{"compound": "Ba₈Te₄Se₃S", "space_group": "R3̄m", "system": "T = 300 K", "method": "r2SCAN+rVV10", "phonon thermal conductivity [W m⁻¹ K⁻¹]": 3.7, "monoisotopic lattice thermal conductivity [W m⁻¹ K⁻¹]": 3.8, "κph with boundary scattering for 100 nm grains [W m⁻¹ K⁻¹]": 2.6, "phonon thermal diffusivity [mm²/s]": 3.6, "isochoric heat capacity Cv [MJ/(m³ K)]": 1.04, "anharmonic phonon line width in % of frequency (heat-capacity-weighted average)": 1.5}
{"compound": "indium gallium nitride In₄GaN₅", "space_group": "P2₁", "method": "r2SCAN+rVV10", "formation energy [eV per atom]": -0.24}
{"compound": "Pnma YF3(111) on F-43m ScAuSn(110)", "method": "r2SCAN+rVV10 with HSE06 band edges", "barrier height for holes going from YF₃ to ScAuSn [eV]": -7.14, "barrier height for electrons going from ScAuSn to YF₃ [eV]": 3.01}
{"compound": "RbIO3", "space_group": "Pmn21", "system": "(110) surface, 10.9 Å film", "method": "HSE06", "surface IP [eV]": 6.51}